K2PdSe2 (space group Immm, orthorhombic); HSE06; formation energy: -1.0 eV/atom
B2NP (space group P3m1, trigonal), uniaxial strain ∥ [1-100]: +0.8%; GFN1-xTB (tight binding); energy relative to the unstrained cell: 0.715 meV/atom; uniaxial stress, positive in tension: 3.142 GPa
SrCrO2 (space group Cmcm); r2SCAN+U; density: 4.85 g/cm³; energy above competing phases: 71 meV/atom
fluorite-type PbF2; r2SCAN+rVV10; magnetic moment: 0.0 μB/atom